Simulation summary

Compound & Space group & Theory & Result \\
\hline
C4H14Br2N2 & P2_1/c, monoclinic & r2SCAN+rVV10 & field gradient Vzz (N) 1.55 ×10²¹ V/m²; field gradient's asymmetry (N) 0.23; quadrupole coupling size (N) 0.768 MHz; highest NQR line (N) 0.619 MHz; field gradient Vzz (Br) -3.44 ×10²¹ V/m²; field gradient's asymmetry (Br) 0.80 \\
LaRuGeF & P4/nmm, tetragonal & r2SCAN & field gradient Vzz (F) -0.16 ×10²¹ V/m²; field gradient's asymmetry (F) 0.00 \\
MnO2 & R-3m, rhombohedral & r2SCAN+U+rVV10 & field gradient Vzz (Mn) 2.00 ×10²¹ V/m²; field gradient's asymmetry (Mn) 0.00; quadrupole coupling size (Mn) 16.0 MHz; highest NQR line (Mn) 4.79 MHz \\
MgCu2-type PrOs2 & - & r2SCAN & field gradient Vzz (Pr) 0.00 ×10²¹ V/m² \\
BaPd4Si4 & I4/m, tetragonal & r2SCAN & field gradient Vzz (Ba) 12.8 ×10²¹ V/m²; field gradient's asymmetry (Ba) 0.00; quadrupole coupling size (Ba) 72.9 MHz; highest NQR line (Ba) 36.4 MHz; field gradient Vzz (Pd) 7.48 ×10²¹ V/m²; field gradient's asymmetry (Pd) 0.22 \\
Hf2TiZn3 & P4/mmm & r2SCAN & field gradient Vzz (Hf) 0.32 ×10²¹ V/m²; field gradient's asymmetry (Hf) 0.00; quadrupole coupling size (Hf) 26.2 MHz; highest NQR line (Hf) 5.61 MHz; field gradient Vzz (Ti) -0.32 ×10²¹ V/m²; field gradient's asymmetry (Ti) 0.00 \\
Pb3Cu2I8 & C2/m, monoclinic & r2SCAN+rVV10 & field gradient Vzz (Cu) 8.14 ×10²¹ V/m²; field gradient's asymmetry (Cu) 0.00; quadrupole coupling size (Cu) 43.3 MHz; highest NQR line (Cu) 21.7 MHz \\
LaNiZn4 & P-6m2, hexagonal & r2SCAN & field gradient Vzz (La) 5.53 ×10²¹ V/m²; field gradient's asymmetry (La) 0.00; quadrupole coupling size (La) 27.5 MHz; highest NQR line (La) 5.90 MHz; field gradient Vzz (Ni) -0.98 ×10²¹ V/m²; field gradient's asymmetry (Ni) 0.00 \\
Ni5Zn2GaB2 & P4/mbm, tetragonal & r2SCAN & field gradient Vzz (Zn) 1.15 ×10²¹ V/m²; field gradient's asymmetry (Zn) 0.70; quadrupole coupling size (Zn) 3.39 MHz; highest NQR line (Zn) 0.942 MHz; field gradient Vzz (Ga) 2.20 ×10²¹ V/m²; field gradient's asymmetry (Ga) 0.00 \\
YWN3 & C2/c, monoclinic & r2SCAN & field gradient Vzz (W) 17.4 ×10²¹ V/m²; field gradient's asymmetry (W) 0.44 \\
Ca2AgSi3 & Fddd, orthorhombic & r2SCAN & field gradient Vzz (Ag) 14.5 ×10²¹ V/m²; field gradient's asymmetry (Ag) 0.03 \\
ordered In0.5Al0.5S & C2/m, monoclinic & r2SCAN+rVV10 & field gradient Vzz (In) 13.7 ×10²¹ V/m²; field gradient's asymmetry (In) 0.25; quadrupole coupling size (In) 255 MHz; highest NQR line (In) 42.4 MHz; field gradient Vzz (Al) -0.82 ×10²¹ V/m²; field gradient's asymmetry (Al) 0.77 \\